r2SCAN run on Ca2N2Ni [I4/mmm], at 300 kelvin finished: frequency below which heat is carried (50%) = 111 cm-1, frequency below which heat is carried (90%) = 218 cm-1
r2SCAN run on AlAs4Ga2In [Cm] finished: lowest optical phonon at the zone centre (negative if imaginary) = 54.48 cm⁻¹
r2SCAN+rVV10 run on Cl2Cs2I2Pd [Pmm2] finished: formation energy = -1.40 eV/atom
r2SCAN+rVV10 run on K2MgO4Si [Pca21] finished: formation energy = -2.71 eV/atom
r2SCAN run on BaLi2S7U2 [I4/mmm] finished: nearest neighbours (U–S) = 2.47 Å, nearest neighbours (Li–S) = 2.63 Å, nearest neighbours (Ba–S) = 3.54 Å
HSE12 run on Pb3CdTe4 [R-3m] finished: calculated smallest direct gap = 1.381 eV
r2SCAN+rVV10 run on TbAgTe2 [P-421m] finished: bulk modulus = 47 GPa
r2SCAN run on TiGeO4 [Cmmm] finished: highest polar longitudinal frequency = 813 cm-1
PBEsol run on BaHf3O8Sr [Cm] (remark: doubtful) finished: hole mass (harmonic mean over directions) = 3.329 m_e
HSE06 run on NaAuBr4 [P21/c] finished: calculated least direct gap = 2.08 eV, calculated band gap with spin-orbit coupling = 2.01 eV, calculated least direct gap with spin-orbit coupling = 2.01 eV
r2SCAN+rVV10 run on a-GeAsS (atomic ratio Ge:As:S = 19:39:42) (remark: a learned potential made the glass) finished: density = 3.619 g/cm³, Young's modulus = 24.798 GPa, mean coordination = 2.767, mean bond length = 2.347 Å, formation energy = -0.100 eV/atom
r2SCAN + SOC run on K2O7U2 [P21/c], valence-band holes finished: Seebeck coefficient at 300 K (doping 1e+18 per cm³) = 630 μV/K, Seebeck coefficient at 300 K (doping 1e+19 per cm³) = 432 μV/K, Seebeck coefficient at 300 K (doping 1e+20 per cm³) = 239 μV/K, Seebeck coefficient at 300 K (doping 1e+21 per cm³) = 80 μV/K
r2SCAN run on BaAg2ZnGa [Imm2] finished: field gradient Vzz (Ba) = -1.01 ×10²¹ V/m², field gradient's asymmetry (Ba) = 0.22, quadrupole coupling size (Ba) = 5.79 MHz, highest NQR line (Ba) = 2.92 MHz, field gradient Vzz (Zn) = 2.21 ×10²¹ V/m², field gradient's asymmetry (Zn) = 0.41
r2SCAN+U run on Fe2O7Ti2 [C2/m] finished: net magnetic moment = 0.00 μB/atom
r2SCAN run on As2CaF2Fe2Sr [P4mm] finished: shear modulus = 40.5 GPa, Young's modulus = 102 GPa, Poisson ratio = 0.25, density = 5.10 g/cm³, hydrostatic bulk modulus = 68.4 GPa, universal anisotropy index = 0.21
r2SCAN run on Au4Ca2Ge3In [P-4m2] (remark: metallic, and in good metals electrons carry most of the heat) finished: bulk over shear modulus = 3.61, longitudinal sound speed = 3.44 km/s, transverse sound speed = 1.55 km/s, mean sound speed = 1.74 km/s, Debye temperature = 188 K, minimum lattice thermal conductivity = 0.47 W/(m K)